DFT results

Task: estimate the r²SCAN+rVV10 result for non-crystalline Se0.62Te0.31Ge0.07 (remark: a learned potential made the glass).
Answer: phonon entropy Sph (T = 300 K) 5.53 k_B per atom and zero-point energy 22.3 meV/atom

Task: estimate the r²SCAN+rVV10 result for non-crystalline HfTiOx (Hf:Ti = 86:14) (remark: a learned potential made the glass).
Answer: phonon entropy Sph (T = 300 K) 2.38 k_B per atom and zero-point energy 68.7 meV/atom

Task: estimate the DFT (r2SCAN) result for a-Co0.68Nb0.16Si0.16 (remark: a learned potential made the glass).
Answer: phonon entropy Sph (T = 300 K) 3.40 k_B per atom and zero-point energy 39.5 meV/atom

Q: What does r²SCAN+rVV10 give for non-crystalline Zr0.5Ti0.3Pb0.2Ox (remark: a learned potential made the glass)?
A: The phonon entropy Sph (T = 300 K) is 2.50 k_B per atom and the zero-point energy is 65.8 meV/atom.

Q: What does r²SCAN+rVV10 give for non-crystalline Hf0.41Zr0.39Al0.2Ox (remark: a learned potential made the glass)?
A: The phonon entropy Sph (T = 300 K) is 2.21 k_B per atom and the zero-point energy is 71.8 meV/atom.

Q: What does r²SCAN+rVV10 give for non-crystalline SiTiOx (Si:Ti = 86:14) (remark: a learned potential made the glass; the cells have voids)?
A: The phonon entropy Sph (T = 300 K) is 1.77 k_B per atom and the zero-point energy is 101 meV/atom.

Q: What does DFT (r2SCAN) give for a-Ta0.61Co0.22Al0.09Si0.08 (remark: a learned potential made the glass; some cells are partly ordered)?
A: The phonon entropy Sph (T = 300 K) is 4.19 k_B per atom and the zero-point energy is 31.9 meV/atom.

Task: estimate the r²SCAN+rVV10 result for non-crystalline Zn0.42Sn0.27W0.18Si0.13Ox (remark: a learned potential made the glass).
Answer: phonon entropy Sph (T = 300 K) 2.49 k_B per atom and zero-point energy 72.2 meV/atom

Task: estimate the r²SCAN+rVV10 result for non-crystalline Te0.58Se0.22Ge0.2 (remark: a learned potential made the glass).
Answer: phonon entropy Sph (T = 300 K) 5.60 k_B per atom and zero-point energy 21.5 meV/atom

Task: estimate the r²SCAN+rVV10 result for amorphous Nb73Ge27 oxide (remark: a learned potential made the glass).
Answer: phonon entropy Sph (T = 300 K) 2.36 k_B per atom and zero-point energy 73.6 meV/atom

Q: What does DFT (r2SCAN) give for a-Fe0.49Co0.27B0.14Al0.1 (remark: a learned potential made the glass; some cells are partly ordered)?
A: The phonon entropy Sph (T = 300 K) is 3.08 k_B per atom and the zero-point energy is 46.4 meV/atom.

Q: What does r²SCAN+rVV10 give for non-crystalline SiBNH (atomic ratio Si:B:N:H = 60:11:21:8, 2.279 g/cc) (remark: a learned potential made the glass; the alloy has partly unmixed)?
A: The phonon entropy Sph (T = 300 K) is 1.80 k_B per atom and the zero-point energy is 96.7 meV/atom.

Task: estimate the r²SCAN+rVV10 result for non-crystalline Se0.32As0.28Ge0.23S0.17 (remark: a learned potential made the glass).
Answer: phonon entropy Sph (T = 300 K) 4.46 k_B per atom and zero-point energy 31.7 meV/atom

Task: estimate the DFT (r2SCAN) result for amorphous zirconium-molybdenum (75 at.% Zr and 25 at.% Mo) (remark: a learned potential made the glass).
Answer: phonon entropy Sph (T = 300 K) 4.71 k_B per atom and zero-point energy 24.6 meV/atom

Task: estimate the r²SCAN+rVV10 result for non-crystalline hafnium scandium silicon oxynitride (Hf0.56Sc0.33Si0.11O0.734N0.734) (remark: a learned potential made the glass).
Answer: phonon entropy Sph (T = 300 K) 2.27 k_B per atom and zero-point energy 72.7 meV/atom

Task: estimate the r²SCAN+rVV10 result for non-crystalline Ta0.31Ge0.3Si0.24Nb0.15Ox (remark: a learned potential made the glass; the cells have voids).
Answer: phonon entropy Sph (T = 300 K) 2.23 k_B per atom and zero-point energy 81.6 meV/atom

Q: What does r²SCAN+rVV10 give for amorphous Si65La35 oxynitride with 65% N (remark: a learned potential made the glass)?
A: The phonon entropy Sph (T = 300 K) is 1.96 k_B per atom and the zero-point energy is 90.0 meV/atom.

Task: estimate the r²SCAN+rVV10 result for non-crystalline AlScOx (Al:Sc = 50:50) (remark: a learned potential made the glass).
Answer: phonon entropy Sph (T = 300 K) 1.84 k_B per atom and zero-point energy 80.2 meV/atom

Q: What does r²SCAN+rVV10 give for non-crystalline Ta0.72Ga0.17Hf0.11Ox (remark: a learned potential made the glass)?
A: The phonon entropy Sph (T = 300 K) is 2.45 k_B per atom and the zero-point energy is 71.5 meV/atom.

Q: What does r²SCAN+rVV10 give for non-crystalline zirconium barium oxynitride (Zr0.75Ba0.25O1.43N0.214) (remark: a learned potential made the glass)?
A: The phonon entropy Sph (T = 300 K) is 2.65 k_B per atom and the zero-point energy is 62.1 meV/atom.

Task: estimate the DFT (r2SCAN) result for amorphous Fe81B13.5Si3.5C2 (remark: a learned potential made the glass).
Answer: phonon entropy Sph (T = 300 K) 3.09 k_B per atom and zero-point energy 46.9 meV/atom

Task: estimate the r²SCAN+rVV10 result for non-crystalline Hf0.4Ta0.23Te0.37Ox (remark: a learned potential made the glass).
Answer: phonon entropy Sph (T = 300 K) 2.60 k_B per atom and zero-point energy 66.8 meV/atom

Q: What does r²SCAN+rVV10 give for non-crystalline Si0.92Ca0.08Ox (remark: a learned potential made the glass)?
A: The phonon entropy Sph (T = 300 K) is 1.74 k_B per atom and the zero-point energy is 102 meV/atom.

Task: estimate the r²SCAN+rVV10 result for amorphous Ta61Bi39 oxide (remark: a learned potential made the glass).
Answer: phonon entropy Sph (T = 300 K) 2.80 k_B per atom and zero-point energy 64.3 meV/atom